{"formula": "PaNiBa2S5", "sg": "Cmc2_1", "xc": "r2SCAN", "mean-field critical temperature [K]": 150, "Curie–Weiss θ [K]": -130, "magnon bandwidth [meV]": 99, "maximum magnon velocity v_max [km s⁻¹]": 59}
{"formula": "LuScB2O6", "sg": "R-3", "xc": "r2SCAN", "m*_DOS (electrons) [m₀]": 4.3, "electron effective density of states (Nc) at 300 K [per cm³]": 2.2e+20, "spacing of the two lowest CBs [eV]": 0.28, "mh* [m₀]": 1.8, "valence-band density-of-states effective mass [m₀]": 4.3, "Nv at 300 K [per cm³]": 2.2e+20}
{"formula": "hexagonal tungsten(VI) oxide", "sg": "P6_3/mcm", "lab value": "WO3 (P21/c): density 7.16 g/cm³ (specific gravity), bulk modulus 27 GPa", "xc": "r2SCAN", "shear elastic modulus [GPa]": 76.9, "Young modulus [GPa]": 196, "Poisson's ratio σ": 0.27, "crystal density [g/cm³]": 6.40, "inverse volume compressibility [GPa]": 140, "elastic anisotropy index Aᵁ": 1.2}
{"formula": "Sr2Au3InGe4", "sg": "P-4m2", "xc": "r2SCAN", "density of states at the Fermi level [per eV per atom]": 0.26}
{"formula": "AuMg4Sr", "sg": "Pmma", "xc": "r2SCAN", "imaginary dielectric function ε2 (interband only) at 0.5 eV": 82, "imaginary dielectric function ε2 (interband only) at 0.75 eV": 44, "imaginary dielectric function ε2 (interband only) at 1 eV": 30, "imaginary dielectric function ε2 (interband only) at 1.25 eV": 27, "imaginary dielectric function ε2 (interband only) at 1.5 eV": 25, "imaginary dielectric function ε2 (interband only) at 2 eV": 15}
{"formula": "Ir2BaGe2", "sg": "I4/mmm", "xc": "r2SCAN", "formation energy per atom [eV atom⁻¹]": -0.7}
{"formula": "In2Be2HgCl6", "sg": "P-1", "xc": "r2SCAN+rVV10", "first-neighbor distance r(Be–Cl) [Å]": 1.98, "first-neighbor distance r(In–Cl) [Å]": 2.85, "first-neighbor distance r(Hg–In) [Å]": 3.05}
{"formula": "Gd5Si3/germanium(111) interface", "xc": "r2SCAN with HSE06 band edges", "remark": "4f levels left out", "Schottky barrier to the conduction band [eV]": 0.50, "Schottky barrier to the valence band [eV]": 0.15}
{"formula": "iridium ditelluride", "sg": "C2", "xc": "r2SCAN+rVV10", "Ir 5d partial density of states at the Fermi level per eV per Ir atom": 0.19, "Te 5s partial density of states at the Fermi level per eV per Te atom": 0.009, "Te 5p partial density of states at the Fermi level per eV per Te atom": 0.26}
{"formula": "MgBa2As2", "sg": "Cmc2_1", "case": "(100) surface, 4.5 Å thick film", "xc": "HSE06", "calculated bandgap energy [eV]": 1.5}
{"formula": "GaZn2Ir4Ge", "sg": "P4/mmm", "xc": "r2SCAN", "formation energy per atom [eV atom⁻¹]": -0.3}
{"formula": "Rb4SnO3", "sg": "Cc", "case": "119Sn Mössbauer spectrum", "xc": "r2SCAN+rVV10", "isomer shift (IS) at the Sn site relative to CaSnO3 or SnO2 [mm/s]": 1.60, "nuclear quadrupole splitting of Sn [mm/s]": 1.22, "electric field gradient (EFG) Vzz at tin nuclei [×10²¹ V/m²]": -14.5, "quadrupole asymmetry parameter for tin": 0.25}
{"formula": "Zn5AuAg2", "sg": "I4/mmm", "xc": "r2SCAN", "ρλ along the worst axis [×10⁻¹⁶ Ω m²]": 10.0}
{"formula": "AmLa3O7", "sg": "Cmcm", "xc": "r2SCAN", "magnitude of the spin contribution to the americium magnetic moment in the presence of SOC [μB]": 3.75, "net spin magnetisation including spin-orbit coupling [μB per formula unit]": 3.85}
{"formula": "ordered Ta2.5Nb0.5Si", "sg": "P-4m2", "xc": "AM05", "density of electronic states g(E) within roughly 0.4 eV on either side of the Fermi level [states/eV per atom]": 0.938}
{"formula": "a-O63.64Zr18.18Al18.18", "case": "Ti-on-Zr substitution (Ti(Zr))", "xc": "HSE06", "remark": "this method missed its lab check; a learned potential made the glass", "std. dev. over sites, vertical level vs. VBM, 0 → -1 [eV]": 0.36, "std. dev. over sites, vertical level vs. VBM, -1 → 0 [eV]": 0.34}